[r2SCAN meta-GGA] Fe13Mn3 (space group P4/mmm, tetragonal) (remark: another spin order may be lower): net magnetisation = 41.12 μB per formula unit
[r²SCAN+rVV10] K3AgO (space group Pm-3m, cubic): net magnetisation = 0.00 μB per formula unit
[DFT (PBEsol)] Fe2YO (space group Imma, orthorhombic) (remark: another spin order may be lower): net magnetisation = 0.62 μB per formula unit
[r²SCAN+U] KMnF4 (space group C2/c) (remark: the magnetic order is undecided): net magnetisation = 4.00 μB per formula unit